Computed values

[r²SCAN] PaTi2O6 [P-31m]: volume of the unit cell (Z = 1) = 108.2 Å³, volume per atom = 12.02 Å³
[PBEsol] CaMgYZn [P4mm]: volume of the unit cell (Z = 1) = 102.1 Å³
[PBEsol] ZnHfP2 [No. 160]: volume of the unit cell (hexagonal axes, 12 atoms) = 264.6 Å³
[PBE] TaNbP2 [No. 8]: volume of the unit cell (16 atoms) = 255.0 Å³
[PBEsol] Li2MgSiSe3S [No. 1]: volume of the unit cell = 180.2 Å³, number of atoms in the cell = 8
[r2SCAN+rVV10] Rb2CuHCl6 [I4/mmm]: volume of the unit cell (20 atoms) = 482.0 Å³
[MACE-MPA-0 (machine-learned potential)] AuCu [No. 166]: volume of the unit cell (hexagonal axes) = 92.33 Å³, number of formula units Z = 3
[rVV10] C12H8Br2CuN4 [No. 2]: volume of the unit cell (Z = 1) = 321.7 Å³